{"formula": "orthorhombic Ag2GeS3", "sg": "Cmc2_1, orthorhombic", "xc": "r2SCAN", "∂E_g/∂p [meV/GPa]": 31.9, "calculated hydrostatic deformation potential of the gap (dE_g/dlnV) [eV]": -1.77, "calculated volume deformation potential of the minimum direct band gap [eV]": -2.21, "K [GPa]": 55.6}
{"formula": "monoclinic Sr3BiP", "sg": "P2_1/c, monoclinic", "xc": "HSE06", "calculated energy gap [eV]": 0.9}
{"formula": "orthorhombic Co3Ga", "sg": "Cmcm, orthorhombic", "case": "in the unit cell of Co3Si", "xc": "PBEsol", "incompressibility [GPa]": 279}
{"formula": "tetragonal Ba3Fe2O6", "sg": "I4/mmm, tetragonal", "xc": "PBEsol+DMFT at 600 K, paramagnetic", "highest DMFT-calculated instantaneous local moment along the quantization axis [μB]": 4.69, "largest dynamically screened local magnetic moment along a single axis in the paramagnetic phase (DMFT) [μB]": 4.66, "paramagnetic DFT+DMFT gap [eV]": 2.04}